Within DFT-r2SCAN, RbSr₄Sb₂I₃ (space group #166) is found to have a crystal density of 4.20 g/cm^3, an energy relative to competing phases of 4 meV/atom and a cohesive energy (E_coh) of 3.29 eV/atom.